Calculated properties

K2LiTaO4 (I-4) was studied in r²SCAN, where its electron mass (in the ab plane) equals 0.57 m_e and its electron mass (along c) equals 0.65 m_e.
C16H12 (P2_1/c) was studied in r2SCAN+rVV10, where its electron mass (along b) equals 2.9 m_e, its electron mass (at 3° from the normal to the ab plane) equals 4.2 m_e and its electron mass (at 3° from a) equals 12 m_e.
Within r²SCAN, SrTaO2N (strontium tantalum oxynitride) (Pmc2_1) is found to have an electron mass (along a) of 0.62 m_e, an electron mass (along b) of 0.73 m_e and an electron mass (along c) of 0.87 m_e.
Al2VS4 (C2/m) was studied in r²SCAN, where its electron mass (at 6° from c) equals 0.62 m_e, its electron mass (along b) equals 1.0 m_e and its electron mass (at 6° from the normal to the bc plane) equals 1.5 m_e.
Cs2TlMg2Br7 (I4/mmm) was studied in r2SCAN+rVV10, where its electron mass (in the ab plane) equals 0.35 m_e and its electron mass (along c) equals 1.4 m_e.
Within r2SCAN+rVV10, Tl3BiSb2Te6 (C2/m) is found to have an electron mass (at 3° from the normal to the ab plane) of 0.17 m_e and an electron mass (across that direction) of 0.13 m_e.
TlBi(SO4)2 (R-3) was studied in r²SCAN, where its electron mass (in the ab plane) equals 1.4 m_e and its electron mass (along c) equals 0.94 m_e.
AgMn2InS4 (I-42m) was studied in r²SCAN, where its electron mass (in the ab plane) equals 0.34 m_e and its electron mass (along c) equals 0.39 m_e.
Within r2SCAN+rVV10, KTlCu2Cl6 (R-3) is found to have an electron mass (in the ab plane) of 0.27 m_e and an electron mass (along c) of 1.8 m_e.
Tl2MoSCl5 (I4mm) was studied in r2SCAN+U+rVV10, where its electron mass (in the ab plane) equals 6.6 m_e and its electron mass (along c) equals 4.5 m_e.
Within r²SCAN, Na4Ag2SbP (Amm2) is found to have an electron mass (along a) of 0.15 m_e, an electron mass (along c) of 0.69 m_e and an electron mass (along b) of 0.82 m_e.
Within r²SCAN, Cu3Mg(OH)6Cl2 (R-3m) is found to have an electron mass (in the ab plane) of 35 m_e.
Within r2SCAN+rVV10, BaSrAsBr (R3m) is found to have an electron mass (in the ab plane) of 0.46 m_e and an electron mass (along c) of 0.45 m_e.
C2H12N6O8S2Zn (I-42d) was studied in r2SCAN+rVV10, where its electron mass (in the ab plane) equals 0.65 m_e and its electron mass (along c) equals 0.59 m_e.
Pa2O2SeS2 (R-3m) was studied in r2SCAN+rVV10, where its electron mass (in the ab plane) equals 4.9 m_e and its electron mass (along c) equals 3.8 m_e.
Within r²SCAN, RbPdAlF6 (Pnma) is found to have an electron mass (along b) of 27 m_e and an electron mass (along c) of 38 m_e.
FrAuNpSe3 (Cmcm) was studied in r2SCAN+rVV10, where its electron mass (along a) equals 2.2 m_e and its electron mass (along c) equals 5.4 m_e.
Within r²SCAN, ordered AgGa0.5Al0.5O2 (P-3m1) is found to have an electron mass (in the ab plane) of 0.63 m_e and an electron mass (along c) of 0.27 m_e.
Within r2SCAN+U, Ca5Co3Si4O16 (P-1) is found to have an electron mass (along b) of 8.3 m_e and an electron mass (at 2° from the normal to the bc plane) of 48 m_e.
Within r2SCAN+U+rVV10, HgMn2SnCl8 (P2/m) is found to have an electron mass (at 10° from [10−1]) of 0.79 m_e, an electron mass (at 7° from [101]) of 1.7 m_e and an electron mass (along b) of 2.4 m_e.
Rb4TlCl5 (I4/m) was studied in r2SCAN+rVV10, where its electron mass (along c) equals 0.25 m_e.
C15H16N2O4 (P-1) was studied in r2SCAN+rVV10, where its electron mass (at 3° from a) equals 1.6 m_e and its electron mass (at 10° from the normal to the ab plane) equals 7.0 m_e.
Within r2SCAN+rVV10, Rb2Li2NpSe4 (C2/m) is found to have an electron mass (along b) of 2.4 m_e and an electron mass (at 5° from the normal to the bc plane) of 44 m_e.
Within r2SCAN+rVV10, C6H18ClN3O7S (P31c) is found to have an electron mass (in the ab plane) of 0.50 m_e and an electron mass (along c) of 0.63 m_e.
KSnBi (P6_3mc) was studied in r2SCAN+rVV10, where its electron mass (in the ab plane) equals 0.16 m_e and its electron mass (along c) equals 0.11 m_e.
Within r²SCAN, Sr4Ti3IrO12 (P4/m) is found to have an electron mass (in the ab plane) of 2.9 m_e.
Cu3VSeS3 (R3m) was studied in r²SCAN, where its electron mass (in the ab plane) equals 2.2 m_e and its electron mass (along c) equals 2.1 m_e.
Within r²SCAN, Zn3In2O6 (P1) is found to have an electron mass (at 2° from the normal to the ab plane) of 0.22 m_e and an electron mass (across that direction) of 0.20 m_e.
RbYHgS3 (Cmcm) was studied in r2SCAN+rVV10, where its electron mass (along c) equals 0.30 m_e, its electron mass (along a) equals 0.33 m_e and its electron mass (along b) equals 0.56 m_e.
Within r2SCAN+rVV10, C10H16N2O4 (P2_1) is found to have an electron mass (along a) of 4.8 m_e and an electron mass (along b) of 5.9 m_e.
Within r2SCAN+rVV10, Tl2Cr2TeSe6 (C2/m) is found to have an electron mass (at 13° from c) of 0.34 m_e, an electron mass (at 13° from the normal to the bc plane) of 0.52 m_e and an electron mass (along b) of 0.59 m_e.
Ba2ZnTeSe5 (Cmc2_1) was studied in r2SCAN+rVV10, where its electron mass (along a) equals 0.15 m_e and its electron mass (along c) equals 0.53 m_e.